Formula; Space group; Method; Conventional cell volume [Å³]; Number of formula units Z; Volume per atom [Å³]
YAg5; P6/mmm; r²SCAN; 121.6; 1; 20.27